Computed values

When silver copper tin telluride (AgCuSnTe3) (Cc, #9) is calculated with r²SCAN+rVV10, the unit cell volume is 731.0 Å³, the number of atoms in the cell is 24 and the volume per atom is 30.46 Å³.

When C10Cl4N4S4 (P2_1/c, #14) is calculated with r²SCAN+D3(BJ), the unit cell volume is 749.2 Å³, the number of formula units Z is 2 and the volume per atom is 17.03 Å³.